Simulation summary

cubic SnCs2H6 (space group Fm-3m) by r2SCAN meta-GGA -> unit-cell volume (36 atoms) 715.3 Å³, volume per atom 19.87 Å³
hexagonal ordered Hf0.5Zr0.5Co3B2 (space group P6/mmm) by r2SCAN meta-GGA -> unit-cell volume (12 atoms) 121.1 Å³